Simulation summary

compound & symmetry & method & remark & compression modulus [GPa] \\
\hline
SrYAl3O7 & Cmm2 & DFT-r2SCAN & - & 119 \\
TiV6W & Amm2 & DFT-r2SCAN & - & 157 \\
Li8Pb3 & R-3m & DFT-r2SCAN & - & 27 \\
Rh2ZnIn & Fm-3m & r2SCAN+rVV10 & - & 191 \\
Cu5Zn4In & P4/mmm & DFT-HSE06 & - & 104 \\
Ti2PdPtIn2 & P-6m2 & DFT-r2SCAN & - & 139 \\
PdGeTeO6 & P312 & DFT-r2SCAN & - & 152 \\
SnSi2N4 & Pm & MACE-MPA-0 (machine-learned potential) & - & 144 \\
C14 LuMg2 & - & DFT-r2SCAN & - & 48 \\
ScRhIr2B & P4/mmm & DFT-r2SCAN & - & 242 \\
stannite copper cadmium germanium selenide & - & PET-OMAD-S (machine-learned potential) & - & 63 \\
Sr4Cd3Tl & I4/mmm & DFT-r2SCAN & - & 28 \\
CaAgSn2S4 & P2/m & DFT-r2SCAN & - & 63 \\
BaGaSi & P-6m2 & DFT-r2SCAN & - & 54 \\
Li5Hf3Se8 & P4332 & r2SCAN+rVV10 & - & 51 \\
Cs12Ag5CuSnTa5Te20Se4 & F222 & r2SCAN+rVV10 & - & 16 \\
La3AuZn2 & P4/mmm & PET-OMAD-S (machine-learned potential) & doubtful: it relaxed to a cell whose proportions differ from the given one's by over 8% & 55 \\
K2S2 & P-62m & r2SCAN+rVV10 & - & 22 \\
ordered Mg0.25Cd0.25Zn0.5Se & I-42m & DFT-r2SCAN & - & 57 \\
Ba3SrTa2O9 & P63/m & DFT-r2SCAN & - & 92 \\
LiHgN & R3m & PET-OMat-S (machine-learned potential) & - & 35 \\
Sr2CaSnO & P4/mmm & r2SCAN+rVV10 & - & 54 \\
Zn(C2NF3)2(AsF6)2 & P21/c & r2SCAN+rVV10 & - & 16 \\
La2Mn3ZnGe4 & P-4m2 & DFT-r2SCAN & - & 80 \\